spinel ZnFe2O4(110) surface [Fd-3m]; r²SCAN+U; specific surface energy 1.55 J m-2
Mg2Pt [I4/mcm], (211) surface; r²SCAN; specific surface energy 1.23 J m-2
double perovskite Ca2FeReO6(010) surface, 11.1 Å film; vdW-DF2 (remark: doubtful: it includes the strain energy of another functional's geometry); specific surface energy 0.98 J m-2
HfP2O7(100) surface [Pa-3], O termination above P; r²SCAN; specific surface energy 0.90 J m-2
YAuSi(0001) surface [P63/mmc], a half-occupied layer of Y termination above AuSi; r²SCAN; specific surface energy 1.55 J m-2
InMoO3(01-12) surface [R3c]; r²SCAN+U (remark: may be polar); specific surface energy 1.42 J m-2
AgPdF5 [Immm], (110) surface, ending in half a plane of F over F and AgPdF2; r²SCAN; specific surface energy 0.30 J m-2
Ta4CoP(101) surface [P4/mcc], 3.8 Å film; HSEsol (remark: doubtful: it includes the strain energy of another functional's geometry); specific surface energy 2.84 J m-2
KN5(010) surface [Pnma]; r²SCAN; specific surface energy 0.02 J m-2
Sr5Se4Te [I4/m], (001) surface, 9.4 Å film; BEEF-vdW (remark: doubtful: it includes the strain energy of another functional's geometry); specific surface energy 0.38 J m-2
AgGaSi2As4 [I-4], (110) surface; r²SCAN (remark: may be polar); specific surface energy 0.65 J m-2
Pd3Ag [Pm-3m], (111) surface; r²SCAN; specific surface energy 1.37 J m-2
TlTaS3 [Pnma], (101) surface; r²SCAN+rVV10; specific surface energy 0.32 J m-2
YCuZnAs2(11-20) surface [P3m1]; r²SCAN; specific surface energy 0.90 J m-2
Cs4Te2Se3S(11-2) surface [P1]; r²SCAN+rVV10; specific surface energy 0.31 J m-2
Sc2S3(013) surface [Fddd]; r²SCAN+rVV10; specific surface energy 0.70 J m-2